Crystal	Space group	Functional	Result
rhombohedral BiCa2I	R-3m, No. 166	PET-OMAD-S (machine-learned potential)	unit-cell volume (hexagonal axes) 411.3 Å³; number of atoms in the cell 12; volume per atom 34.27 Å³
orthorhombic WTiGe2Si2	F222, No. 22	optPBE-vdW	cell volume V (Z = 4) 362.7 Å³